trigonal NaMnCrCl₆ [P3̄1c] was studied in r2SCAN with spin–orbit coupling, where its spin contribution to the magnetization equals 0.44 T. Within r2SCAN with spin–orbit coupling, rhombohedral Sc₃HfFe₈ [R3m] is found to have a spin contribution to the magnetization of 0.91 T. C14H28MnN2O12S2 [P-1] was studied in r2SCAN with spin–orbit coupling, where its spin contribution to the magnetization equals 0.11 T. tetragonal TaNi₁₂Ga₃ [P4/mmm] was studied in r2SCAN with spin–orbit coupling, where its spin contribution to the magnetization equals 0.12 T. MoFeNi2 [I-4m2] was studied in r2SCAN with spin–orbit coupling, where its spin contribution to the magnetization equals 0.26 T. Within r2SCAN with spin–orbit coupling, tetragonal SrMnIrSi₂ [I4̄m2] is found to have a spin contribution to the magnetization of 0.35 T. Within r2SCAN with spin–orbit coupling, tetragonal V₃CrFe₂ [P4/mmm] is found to have a spin contribution to the magnetization of 0.22 T. tetragonal Ti₂CrNiRh₂Al₂ [P4̄m2] was studied in r2SCAN with spin–orbit coupling, where its spin contribution to the magnetization equals 0.12 T. tetragonal Mn₃Fe₄ [I4/mmm] was studied in r2SCAN with spin–orbit coupling, where its spin contribution to the magnetization equals 0.50 T. Within r2SCAN with spin–orbit coupling, MgMnAlS4 [Imma] is found to have a spin contribution to the magnetization of 0.35 T. Within r2SCAN with spin–orbit coupling, hexagonal MnNi₅ [P6̄2m] is found to have a spin contribution to the magnetization of 1.22 T. trigonal TlPbVCl₆ [P312] was studied in r2SCAN with spin–orbit coupling, where its spin contribution to the magnetization equals 0.09 T. TaFe4Ni [F-43m] was studied in r2SCAN with spin–orbit coupling, where its spin contribution to the magnetization equals 1.42 T. Within r2SCAN with spin–orbit coupling, Ni [P63/mmc] is found to have a spin contribution to the magnetization of 0.77 T. When Ni (fcc, Fm-3m) is measured, the saturation magnetisation is 0.61 T (290 K). Within r2SCAN with spin–orbit coupling, monoclinic Nb₆CoRu₅ [C2/m] is found to have a spin contribution to the magnetization of 0.11 T. Within r2SCAN with spin–orbit coupling, tetragonal Mn₂NiPd₅ [I4/mmm] is found to have a spin contribution to the magnetization of 1.03 T.